Task: estimate the r2SCAN+rVV10 result for CaYTe2 (R-3m).
Answer: density of states at the Fermi energy including spin-orbit interaction 0.42 per eV per atom

Q: What does r²SCAN give for TaCoZn2 intermetallic (P4mm)?
A: The density of states at the Fermi energy including spin-orbit interaction is 0.48 per eV per atom and the cohesive energy including spin-orbit coupling is 3.83 eV per atom.

Task: estimate the r²SCAN result for Heusler Pd2HfAl (Fm-3m).
Answer: density of states at the Fermi energy including spin-orbit interaction 0.54 per eV per atom

Q: What does r2SCAN+rVV10 give for the thallium copper plutonium telluride Tl2Cu2PuTe4 (C2/m)?
A: The density of states at the Fermi energy including spin-orbit interaction is 0.28 per eV per atom.

Q: What does r²SCAN give for TaVNiIr (Pmmm)?
A: The density of states at the Fermi energy including spin-orbit interaction is 0.57 per eV per atom and the cohesive energy including spin-orbit coupling is 6.21 eV per atom.

Q: What does r²SCAN give for Sc6SiTe2 (Pnma)?
A: The density of states at the Fermi energy including spin-orbit interaction is 0.58 per eV per atom.

Task: estimate the r2SCAN+rVV10 result for the titanium telluride TiTe3 (Cmcm).
Answer: density of states at the Fermi energy including spin-orbit interaction 0.32 per eV per atom

Q: What does r²SCAN give for the tantalum chromium aluminum carbide Ta3CrAl2C (Fd-3m)?
A: The density of states at the Fermi energy including spin-orbit interaction is 0.28 per eV per atom and the cohesive energy including spin-orbit coupling is 6.34 eV per atom.

Task: estimate the r²SCAN result for the barium strontium bismuth oxide Ba2SrBiO5 (Cmc2_1).
Answer: density of states at the Fermi energy including spin-orbit interaction 0.09 per eV per atom

Task: estimate the r2SCAN+rVV10 result for Nb2WSe4S2 (R3m).
Answer: density of states at the Fermi energy including spin-orbit interaction 0.08 per eV per atom

Q: What does r2SCAN+rVV10 give for the mercury chromium titanium sulfide Hg2Cr2TiS6 (C2/m)?
A: The density of states at the Fermi energy including spin-orbit interaction is 0.18 per eV per atom.

Task: estimate the r²SCAN result for Y3PtZn3 intermetallic (Imm2).
Answer: density of states at the Fermi energy including spin-orbit interaction 0.74 per eV per atom and cohesive energy including spin-orbit coupling 3.75 eV per atom

Task: estimate the r2SCAN+rVV10 result for In3Ga2Bi4 intermetallic (C2/m).
Answer: density of states at the Fermi energy including spin-orbit interaction 0.45 per eV per atom

Q: What does r2SCAN+rVV10 give for BiSn4Te2Se (P2/m)?
A: The density of states at the Fermi energy including spin-orbit interaction is 0.38 per eV per atom.

Task: estimate the r²SCAN result for MnPd4Au2 intermetallic (P1).
Answer: density of states at the Fermi energy including spin-orbit interaction 0.37 per eV per atom

Task: estimate the r²SCAN result for ScHfFe4 (F-43m).
Answer: density of states at the Fermi energy including spin-orbit interaction 0.35 per eV per atom and cohesive energy including spin-orbit coupling 4.97 eV per atom

Q: What does r²SCAN give for Mg2Pd5Au2 intermetallic (C2/m)?
A: The density of states at the Fermi energy including spin-orbit interaction is 0.40 per eV per atom.

Task: estimate the r²SCAN result for CoIr intermetallic (P-6m2).
Answer: density of states at the Fermi energy including spin-orbit interaction 0.83 per eV per atom and cohesive energy including spin-orbit coupling 5.51 eV per atom

Q: What does r²SCAN give for Ba8PtGa2 intermetallic (C2/m)?
A: The density of states at the Fermi energy including spin-orbit interaction is 0.59 per eV per atom.

Q: What does r²SCAN give for Sc6Sn2CO (Fm-3m)?
A: The density of states at the Fermi energy including spin-orbit interaction is 0.51 per eV per atom.

Task: estimate the r2SCAN+rVV10 result for TlCuSbTe3 (P2_1/m).
Answer: density of states at the Fermi energy including spin-orbit interaction 0.38 per eV per atom

Task: estimate the r²SCAN result for TaPd7 (I4/mmm).
Answer: density of states at the Fermi energy including spin-orbit interaction 0.34 per eV per atom

Task: estimate the r²SCAN result for CaAu4In intermetallic (Cmmm).
Answer: density of states at the Fermi energy including spin-orbit interaction 0.33 per eV per atom

Q: What does r²SCAN give for Ca3Pt5Ga6 intermetallic (Pmmn)?
A: The density of states at the Fermi energy including spin-orbit interaction is 0.44 per eV per atom.

Q: What does r²SCAN give for Sr2Ir4AlGe3 (P-4m2)?
A: The density of states at the Fermi energy including spin-orbit interaction is 0.40 per eV per atom.

Q: What does r²SCAN give for HfTiNb4 intermetallic (P-1)?
A: The density of states at the Fermi energy including spin-orbit interaction is 1.33 per eV per atom and the cohesive energy including spin-orbit coupling is 5.96 eV per atom.

Q: What does r²SCAN give for Au8Ga intermetallic (I4/mmm)?
A: The density of states at the Fermi energy including spin-orbit interaction is 0.31 per eV per atom.

Task: estimate the r2SCAN+rVV10 result for the rubidium lanthanum thorium sulfide Rb2LaThS4 (P2/m).
Answer: density of states at the Fermi energy including spin-orbit interaction 0.52 per eV per atom

Task: estimate the r²SCAN result for IrCuZn2 (Pmmn).
Answer: density of states at the Fermi energy including spin-orbit interaction 0.28 per eV per atom and cohesive energy including spin-orbit coupling 3.50 eV per atom

Q: What does r2SCAN+rVV10 give for Bi4InSe7 (P-3m1)?
A: The density of states at the Fermi energy including spin-orbit interaction is 0.64 per eV per atom.

Q: What does r²SCAN give for HfRhPdCu (F-43m)?
A: The density of states at the Fermi energy including spin-orbit interaction is 0.44 per eV per atom.

Q: What does r2SCAN+rVV10 give for the potassium thallium gold telluride KTlAu2Te2 (P-3m1)?
A: The density of states at the Fermi energy including spin-orbit interaction is 0.018 per eV per atom.